formula & symmetry & method & result \\
\hline
Al$_2$N & No. 166 & rVV10 & cell volume V (hexagonal axes, 18 atoms) 202.8 Å³ \\
MgCoSn2O6 & R3 & SevenNet-l3i5 (machine-learned potential) & cell volume V (hexagonal axes, 30 atoms) 352.1 Å³ \\
HgZnSe$_2$ & No. 62 & r²SCAN+rVV10 & cell volume V 473.3 Å³; number of formula units Z 4 \\
C$_6$H$_2$Cl$_2$O$_4$ & No. 14 & rVV10 & cell volume V 339.0 Å³; number of atoms in the cell 28; volume per atom 12.11 Å³ \\
Ge$_4$I$_5$Br$_3$ & No. 8 & r²SCAN+rVV10 & cell volume V 803.8 Å³; number of atoms in the cell 24; volume per atom 33.49 Å³ \\
PaO$_2$Cl & No. 63 & r²SCAN+rVV10 & cell volume V 312.5 Å³; number of formula units Z 4 \\
La2NiVO6 & R-3 & r²SCAN+rVV10 & cell volume V (hexagonal axes, Z = 3) 350.7 Å³; volume per atom 11.69 Å³ \\
Hf$_3$BN$_2$ & No. 71 & vdW-DF-cx & cell volume V 147.3 Å³; number of atoms in the cell 12 \\